{"formula": "Rb2LaCu3F12", "sg": "R-3m, rhombohedral", "xc": "r2SCAN meta-GGA", "energy above the hull (EAH) [meV per atom]": 33, "cohesive energy per atom [eV atom⁻¹]": 4.22, "electronic DOS g(E_F) [per eV per atom]": 0.05, "bare electronic specific heat coefficient γ [mJ/(mol K²)]": 2.0, "density [g/cm^3]": 4.55}
{"formula": "Sr2IrPtGa4", "sg": "Amm2", "xc": "r2SCAN meta-GGA", "energy above the hull (EAH) [meV per atom]": 24, "cohesive energy per atom [eV atom⁻¹]": 4.19, "electronic DOS g(E_F) [per eV per atom]": 0.43, "bare electronic specific heat coefficient γ [mJ/(mol K²)]": 8.16, "density [g/cm^3]": 8.09, "spin-orbit-corrected formation energy per atom [eV atom⁻¹]": -0.708}
{"formula": "Nb4Sn2CN", "sg": "P-3m1, trigonal", "xc": "r2SCAN meta-GGA", "energy above the hull (EAH) [meV per atom]": 76, "cohesive energy per atom [eV atom⁻¹]": 6.14, "electronic DOS g(E_F) [per eV per atom]": 0.42, "bare electronic specific heat coefficient γ [mJ/(mol K²)]": 7.92, "density [g/cm^3]": 8.35, "spin-orbit-corrected formation energy per atom [eV atom⁻¹]": -0.562}
{"formula": "YbTcRhSi2", "sg": "I-4m2, tetragonal", "xc": "r2SCAN meta-GGA", "energy above the hull (EAH) [meV per atom]": 0.0, "cohesive energy per atom [eV atom⁻¹]": 5.49, "electronic DOS g(E_F) [per eV per atom]": 1.02, "bare electronic specific heat coefficient γ [mJ/(mol K²)]": 12.05, "density [g/cm^3]": 8.51, "spin-orbit-corrected formation energy per atom [eV atom⁻¹]": -0.888}